DFT results

At the r2SCAN+rVV10 level, the BeO(10$\bar{1}$0)–Hf(0001) interface shows a spacing of 2.23 Å. At the r2SCAN+rVV10 level, the NbN(100)–monolayer SnSe interface (remark: the sheet didn't stay whole) shows a spacing of 2.78 Å, a work function of the contact of 3.20 eV and a change of vacuum level on adding the sheet of 0.382 eV. At the r2SCAN+rVV10 level, Re(0001) on CdF2(110) (fluorite structure) shows a spacing of 2.18 Å. At the r2SCAN+rVV10 level, Ir(001) on CaMoO4(001) (scheelite structure) shows a spacing of 1.56 Å. According to r2SCAN+rVV10, the rutile-structured TiO$_2$(110)–TiN(001) interface has a spacing of 2.06 Å. According to r2SCAN+rVV10, CoAl(110) on Al2O3(11−20) (corundum structure) has a spacing of 1.71 Å. According to r2SCAN+rVV10, Cr(110) on PtSi(011) (MnP structure) has a spacing of 1.90 Å. At the r2SCAN+rVV10 level, the Bi$_2$O$_3$(010)–Ag(111) interface shows a spacing of 2.52 Å. At the r2SCAN+rVV10 level, RuAl(110) on CaO(001) (rock salt structure) shows a spacing of 2.45 Å. At the r2SCAN+rVV10 level, the Al-ended Ta$_2$AlC(0001)–Pd(111) interface shows a spacing of 2.04 Å. According to r2SCAN+rVV10, Rh(001) on Al2O3(11−20) (corundum structure) has a spacing of 1.71 Å. At the r2SCAN+rVV10 level, Ga(010) on Mo2N(001) (anti-anatase structure) shows a spacing of 2.18 Å. According to r2SCAN+rVV10, CuPd(110) on Li-ended LiAlO2(101) (γ-LiAlO2 structure) has a spacing of 1.74 Å. According to r2SCAN+rVV10, the LiTaO$_3$(10$\bar{1}$0)–W(110) interface has a spacing of 1.27 Å. According to r2SCAN+rVV10, the TaN(100)–monolayer PdSe$_2$ interface (remark: the sheet didn't stay whole) has a spacing of 2.536 Å, a work function of the contact of 3.140 eV and a change of vacuum level on adding the sheet of 1.936 eV. At the r2SCAN+rVV10 level, the Sb$_2$O$_3$(100)–Ag(001) interface shows a spacing of 2.56 Å.